Computed values

compound  space group  theory  result
CsScCrF6  I-4m2  r2SCAN+U  conventional cell volume 311.6 Å³; number of atoms in the cell 18
PbCd3Se2S2  Cm  DFT-HSE06  conventional cell volume (Z = 2) 454.3 Å³
Ni4TiS4  I-42m  DFT-r2SCAN  conventional cell volume 279.2 Å³; number of atoms in the cell 18
BaHgGa2Br8  R-3  r2SCAN+rVV10  conventional cell volume (hexagonal axes) 1237 Å³; number of atoms in the cell 36; volume per atom 34.35 Å³
GaAl4P4As  R3m  DFT-PBEsol  conventional cell volume (hexagonal axes) 625.6 Å³; number of formula units Z 3; volume per atom 20.85 Å³
TaRh2  Pnma  DFT-PBEsol  conventional cell volume (Z = 4) 177.2 Å³; volume per atom 14.76 Å³
body-centered cubic nickel  -  DFT-PBEsol  conventional cell volume (2 atoms) 20.89 Å³; volume per atom 10.45 Å³
ordered Sc0.75Al0.25N  Pmmn  PET-OMAD-S (machine-learned potential)  conventional cell volume (16 atoms) 167.8 Å³
CuMgAlTe3  P222_1  r2SCAN+rVV10  conventional cell volume 2087 Å³; number of formula units Z 12
Ga4C  Pm-3m  PBEsol+D3(BJ)  conventional cell volume (Z = 1) 77.76 Å³; volume per atom 15.55 Å³
K3Os(SO2)(CN)4·H2O  P-1  r2SCAN+rVV10  conventional cell volume (36 atoms) 546.1 Å³
zinc-blende MgSe  F-43m  DFT-r2SCAN  conventional cell volume 209.5 Å³; number of atoms in the cell 8
Li4Cd2P2Se  P-3m1  DFT-r2SCAN  conventional cell volume 168.9 Å³; number of formula units Z 1; volume per atom 18.77 Å³
CsGdPt4Ga2  P-6m2  DFT-r2SCAN  conventional cell volume (Z = 1) 183.7 Å³; volume per atom 22.96 Å³
PaB12  Fm-3m  DFT-PBEsol  conventional cell volume (Z = 4) 415.5 Å³; volume per atom 7.990 Å³
RuIn3  P4_2/mnm  DFT-HSE06  conventional cell volume (Z = 4) 357.0 Å³
InGa4P2Bi3  I-4m2  DFT-r2SCAN  conventional cell volume (20 atoms) 561.1 Å³
WIr  I4_1/amd  DFT-PBEsol  conventional cell volume 118.4 Å³; number of formula units Z 4; volume per atom 14.80 Å³
Zn5Ga12O2N14  Pnnm  DFT-r2SCAN  conventional cell volume (Z = 2) 782.1 Å³
TlAuSe  Pmma  r2SCAN+rVV10  conventional cell volume (6 atoms) 163.3 Å³
rock-salt scandium arsenide  -  DFT-r2SCAN  conventional cell volume (8 atoms) 164.8 Å³; volume per atom 20.59 Å³
Ba2InRh3O8  R3m  SevenNet-l3i5 (machine-learned potential)  conventional cell volume (hexagonal axes, 42 atoms) 661.1 Å³; volume per atom 15.74 Å³
CsH  Cmcm  r2SCAN+rVV10  conventional cell volume (8 atoms) 225.4 Å³
Co3Ga2  P4/mmm  DFT-r2SCAN  conventional cell volume (10 atoms) 116.0 Å³